- MoTe₂ (space group P6₃mc, No. 186), using the ZrTe₂ cell parameters: PBEsol+DMFT max. long-lived d moment (PM state) 1.504 μB, max. d-shell μ_inst 2.337 μB, quasi-particle mass in units of the bare band mass 2.752
- HfMn₂As₂ (space group I4/mmm, No. 139), under biaxial strain of -1% in the (110) plane: PBEsol+DMFT max. long-lived d moment (PM state) 0.404 μB, max. d-shell μ_inst 1.922 μB, quasi-particle mass in units of the bare band mass 1.443
- WVS₂Se₂ (space group P3m1, No. 156): PBEsol+DMFT max. long-lived d moment (PM state) 0.527 μB, max. d-shell μ_inst 1.846 μB, quasi-particle mass in units of the bare band mass 1.494
- NaRuBiSbO₆ (space group R3, No. 146): PBEsol+DMFT max. long-lived d moment (PM state) 0.916 μB, max. d-shell μ_inst 1.382 μB